Within GGA-PBEsol, Ta3InC (Pm-3m) is found to have a bulk modulus K of 214 GPa.

Experiment gives CsCl (Pm-3m) a bulk modulus of 18 GPa (CsCl structure, 298 K, adiabatic). alpha-CsCl was studied in GGA-PBEsol, where its bulk modulus K equals 19 GPa.